Computed values

Task: estimate the HSE06 result for LuB12H12 (C2/c).
Answer: size of the largest magnetic moment inside any lutetium atomic sphere 0.18 μ_B

Task: estimate the HSE06 result for Cs3NaSc2Cl9 (P-3m1).
Answer: size of the largest magnetic moment inside any scandium atomic sphere 0.33 μ_B

Q: What does HSE06 give for CuFeIrO6 (P-31c)?
A: The size of the largest magnetic moment inside any iron atomic sphere is 3.89 μ_B, the size of the largest magnetic moment inside any iridium atomic sphere is 1.08 μ_B, the size of the largest magnetic moment inside any copper atomic sphere is 0.97 μ_B and the size of the largest magnetic moment inside any oxygen atomic sphere is 0.19 μ_B.

Task: estimate the HSE06 result for K5Ti3F14 (P4/mnc).
Answer: size of the largest magnetic moment inside any titanium atomic sphere 0.72 μ_B